Calculated properties

Fe₃Ga₂ (R-3m) was studied in PBEsol+DMFT, where its Sommerfeld coefficient γ equals 101.35 mJ/(mol K²).

MoVS₃Se (Pm) was studied in PBEsol+DMFT, where its Sommerfeld coefficient γ equals 9.636 mJ/(mol K²).